According to r2SCAN+U, ZrVSi₂O₇ [C2, no. 5] has an electron density-of-states effective mass of 2.8 m_0, a conduction band effective density of states Nc at 300 K of 1.2e+20 cm^-3, an energy separation to the next conduction band of the same spin of 0.20 eV, a density-of-states mass md* for holes of 29 m_0, an effective density of states at the valence band edge at 300 K of 4e+21 cm^-3 and a splitting between the top valence band and the next same-spin band of 0.00 eV.

At the r2SCAN+rVV10 level, CsKCdBr₄ [P2₁/m, no. 11] shows an electron density-of-states effective mass of 0.44 m_0, a conduction band effective density of states Nc at 300 K of 7.3e+18 cm^-3, a gap to the next-higher conduction band of 0.92 eV, a hole effective mass of 1.2 m_0, a density-of-states mass md* for holes of 3.6 m_0 and an effective density of states at the valence band edge at 300 K of 1.7e+20 cm^-3.